LaPd$_3$Al$_2$ (Cmcm) by r2SCAN → 5d-projected local density of states at the Fermi level per eV per lanthanum atom 0.75, 4f-projected local density of states at the Fermi level per eV per lanthanum atom 0.087, 4d-projected local density of states at the Fermi level per eV per palladium atom 0.18, 3p-projected local density of states at the Fermi level per eV per aluminum atom 0.53
PtCuAu (Cmcm) by r2SCAN → 5d-projected local density of states at the Fermi level per eV per platinum atom 0.50, 3d-projected local density of states at the Fermi level per eV per copper atom 0.16, 5d-projected local density of states at the Fermi level per eV per gold atom 0.14
MgIn$_4$SnSe$_8$ (R3m) by r2SCAN+rVV10 → 5s-projected local density of states at the Fermi level per eV per indium atom 0.11, 5p-projected local density of states at the Fermi level per eV per indium atom 0.049, 5s-projected local density of states at the Fermi level per eV per tin atom 0.84, 5p-projected local density of states at the Fermi level per eV per tin atom 0.018, 4p-projected local density of states at the Fermi level per eV per selenium atom 0.26
Mn7GaN2 (P4/mmm) by r2SCAN → 3d-projected local density of states at the Fermi level per eV per manganese atom 0.53, 4s-projected local density of states at the Fermi level per eV per gallium atom 0.033, 4p-projected local density of states at the Fermi level per eV per gallium atom 0.26, 2p-projected local density of states at the Fermi level per eV per nitrogen atom 0.058
Y$_2$Re$_3$Si$_5$ (P4/mnc) by r2SCAN → 4d-projected local density of states at the Fermi level per eV per yttrium atom 0.35, 5d-projected local density of states at the Fermi level per eV per rhenium atom 0.61, 3p-projected local density of states at the Fermi level per eV per silicon atom 0.12
ScZrCSe (P$\bar{6}$m2) by r2SCAN → 3d-projected local density of states at the Fermi level per eV per scandium atom 0.61, 4d-projected local density of states at the Fermi level per eV per zirconium atom 1.04, 2p-projected local density of states at the Fermi level per eV per carbon atom 0.12, 4p-projected local density of states at the Fermi level per eV per selenium atom 0.077
Sc$_2$Pt$_4$GeSi (Amm2) by r2SCAN → 3d-projected local density of states at the Fermi level per eV per scandium atom 0.34, 5d-projected local density of states at the Fermi level per eV per platinum atom 0.15, 4s-projected local density of states at the Fermi level per eV per germanium atom 0.019, 4p-projected local density of states at the Fermi level per eV per germanium atom 0.29, 3p-projected local density of states at the Fermi level per eV per silicon atom 0.28
MgPd$_6$Au$_2$ (P4$_2$/mnm) by r2SCAN → 4d-projected local density of states at the Fermi level per eV per palladium atom 0.90, 5d-projected local density of states at the Fermi level per eV per gold atom 0.21
VCu2Zn3 (P4/mmm) by r2SCAN → 3d-projected local density of states at the Fermi level per eV per vanadium atom 0.48, 3d-projected local density of states at the Fermi level per eV per copper atom 0.053, 3d-projected local density of states at the Fermi level per eV per zinc atom 0.006
Y$_4$PdIn$_{12}$ (Im$\bar{3}$m) by r2SCAN → 4d-projected local density of states at the Fermi level per eV per yttrium atom 0.32, 4d-projected local density of states at the Fermi level per eV per palladium atom 0.079, 5s-projected local density of states at the Fermi level per eV per indium atom 0.054, 5p-projected local density of states at the Fermi level per eV per indium atom 0.13
AgGa$_3$Al (Pmma) by r2SCAN → 4d-projected local density of states at the Fermi level per eV per silver atom 0.051, 4s-projected local density of states at the Fermi level per eV per gallium atom 0.085, 4p-projected local density of states at the Fermi level per eV per gallium atom 0.28, 3p-projected local density of states at the Fermi level per eV per aluminum atom 0.18
SrCaZn2Ga2 (P-3m1) by r2SCAN → 4d-projected local density of states at the Fermi level per eV per strontium atom 0.40, 3d-projected local density of states at the Fermi level per eV per calcium atom 0.27, 3d-projected local density of states at the Fermi level per eV per zinc atom 0.009, 4s-projected local density of states at the Fermi level per eV per gallium atom 0.016, 4p-projected local density of states at the Fermi level per eV per gallium atom 0.42